First-principles data

crystal	symmetry	method	result
monoclinic BaPAs	No. 11	HSE06	unit cell volume 164.9 Å³; number of formula units Z 2
orthorhombic AlNiPtCo2Si	No. 24	r2SCAN	cell volume (Z = 4) 320.2 Å³; volume per atom 13.34 Å³
orthorhombic GeH3Cl	No. 36	r²SCAN+D3(BJ)	unit cell volume 317.3 Å³; number of atoms in the cell 20; volume per atom 15.87 Å³
NbCr3C2N2	C2/m	PBEsol	volume of the conventional unit cell (Z = 2) 140.2 Å³